First-principles data

ZrSiO4 in R-3m by SevenNet-0+D3(BJ) (machine-learned potential) -> unit cell volume (hexagonal axes, Z = 6) 820.7 Å³
HfZrSi2O8 in Immm by SevenNet-0 (machine-learned potential) -> unit cell volume 249.8 Å³, number of atoms in the cell 24, volume per atom 10.41 Å³
LaAg2BiO2Se2 in P4mm, #99 by SevenNet-0 (machine-learned potential) -> unit cell volume (Z = 1) 161.3 Å³
LiLa2NbO6 in P21/c by r2SCAN+rVV10 -> unit cell volume 254.1 Å³, number of atoms in the cell 20, volume per atom 12.71 Å³
Na6MgScAl3SnO12 in C2 by r2SCAN -> unit cell volume (48 atoms) 499.7 Å³
K3BaCoHf4O12 in P3m1, #156 by r2SCAN+rVV10 -> unit cell volume (21 atoms) 282.4 Å³
B2AsN in P-4m2, #115 by MACE-MPA-0 (machine-learned potential) (remark: doubtful: it relaxed to a cell whose proportions differ from the given one's by over 8%) -> unit cell volume 38.98 Å³, number of formula units Z 1
InScN2 in C2/m by PET-MAD-S 1.6+D3(BJ) (machine-learned potential) -> unit cell volume (16 atoms) 188.9 Å³
double perovskite Ba2NaReO6 by r2SCAN -> unit cell volume 571.1 Å³, number of atoms in the cell 40
CsInBr3 in P-1 by r2SCAN+rVV10 -> unit cell volume (Z = 2) 410.5 Å³
ScVPt2 in Amm2, #38 by MACE-MPA-0 (machine-learned potential) -> unit cell volume (8 atoms) 132.4 Å³
Si6C6H7 in Cc, #9 by r2SCAN -> unit cell volume 1626 Å³, number of formula units Z 8
ordered Hf0.5Ti0.5O2 in P2_12_12, #18 by MACE-MPA-0+D3(BJ) (machine-learned potential) -> unit cell volume 135.6 Å³, number of atoms in the cell 12, volume per atom 11.30 Å³
LaCoN in P6_3/mmc, #194 by r2SCAN -> unit cell volume 118.6 Å³, number of atoms in the cell 6
LaRuRhH2 in C2/c, #15 by r2SCAN -> unit cell volume (20 atoms) 257.6 Å³
wolframite-type indium tantalate by LDA -> unit cell volume 140.8 Å³, number of atoms in the cell 12
rock-salt ZrN in Fm-3m by vdW-DF-cx -> unit cell volume 95.59 Å³, number of atoms in the cell 8, volume per atom 11.95 Å³
CsK2AuO in I4/mcm, #140 by r2SCAN+rVV10 -> unit cell volume 614.0 Å³, number of formula units Z 4
TlAuCl2 in R-3m, #166 by r2SCAN+rVV10 -> unit cell volume (hexagonal axes, Z = 3) 378.1 Å³
VMoPt8 in P4/m by r2SCAN -> unit cell volume 149.8 Å³, number of atoms in the cell 10
3R-MoSSe by LDA -> unit cell volume (hexagonal axes, Z = 3) 164.4 Å³
CaAgCu2Cl6 in P-1, #2 by r2SCAN+U -> unit cell volume 477.4 Å³, number of formula units Z 2, volume per atom 23.87 Å³
In4NAs3 in Pmm2, #25 by r2SCAN+D3(BJ)-ATM -> unit cell volume 194.9 Å³, number of atoms in the cell 8
ScSb3S6 in Cmc2_1, #36 by r2SCAN -> unit cell volume 990.8 Å³, number of formula units Z 4, volume per atom 24.77 Å³
MnNiAl2 in P4/mmm, #123 by LDA -> unit cell volume (Z = 1) 46.76 Å³
Rh3Ni in Pm-3m by MACE-MPA-0 (machine-learned potential) -> unit cell volume 54.28 Å³, number of atoms in the cell 4
SrLa3In4 in P4/mmm, #123 by r2SCAN -> unit cell volume 251.9 Å³, number of atoms in the cell 8
Zr4Ru3Rh in Amm2 by PET-OMAD-S (machine-learned potential) -> unit cell volume (Z = 2) 275.8 Å³
BaHgTe2 in R-3m, #166 by PBE -> unit cell volume (hexagonal axes, 12 atoms) 441.9 Å³
cubic perovskite AgMgF3 by PET-MAD-S 1.6 (machine-learned potential) -> unit cell volume 59.57 Å³, number of atoms in the cell 5
Ga5P4As in R3m, #160 by SevenNet-0 (machine-learned potential) -> unit cell volume (hexagonal axes) 641.2 Å³, number of formula units Z 3
W3TiSe5Te3 in P3m1 by rev-vdW-DF2 -> unit cell volume 271.7 Å³, number of atoms in the cell 12, volume per atom 22.64 Å³